Formula; Space group; Functional; Cross-section at the first peak of the S K edge by the Bethe-Salpeter equation [Mb]
AlGaAg₂S₄; I4̄; the Bethe-Salpeter equation for an X-ray absorption spectrum (on r²SCAN's bands); 0.24